When LiZr3N4 in Pm-3m is calculated with phonons alone in r2SCAN, at 300 K, the electron mean free path λ at room temperature (r2SCAN) is 9.1 nm.